First-principles data

Crystal & Space group & Functional & Result \\
\hline
Na2Zn11S12 & P-3m1 & r²SCAN+rVV10 & elongation of the crystal's equilibrium form 1; flatness of the Wulff construction 1.52; percentage of total facet area from the dominant form in the equilibrium morphology 43 %; average surface energy γ_avg of the Wulff particle 0.53 J/m^2; formation energy of a 5 nm nanoparticle -0.890 eV/atom; Wadell sphericity of the Wulff polyhedron 0.86 \\
Li2Pd2H & P4/mmm & r²SCAN+rVV10 & elongation of the crystal's equilibrium form 1; flatness of the Wulff construction 1.07; average surface energy γ_avg of the Wulff particle 1.12 J/m^2; formation energy of a 5 nm nanoparticle -0.264 eV/atom; Wadell sphericity of the Wulff polyhedron 0.93; contribution of {001} to the surface area of the equilibrium crystal shape (ECS) 9.2 % \\